First-principles data

| Compound | Space group | Theory | Result |
|---|---|---|---|
| TiZrSbAs | P-6m2, no. 187 | DFT-r2SCAN | unit-cell volume 166.0 Å³; number of formula units Z 2 |
| NbTaP2 | P-6m2, no. 187 | DFT-r2SCAN | unit-cell volume 63.58 Å³; number of formula units Z 1; volume per atom 15.90 Å³ |
| SrBa2Sb2 | Pnma, no. 62 | DFT-r2SCAN | unit-cell volume (Z = 4) 853.2 Å³ |
| Ta2Bi2PbO9 | Cmcm, no. 63 | DFT-r2SCAN | unit-cell volume 771.1 Å³; number of formula units Z 4; volume per atom 13.77 Å³ |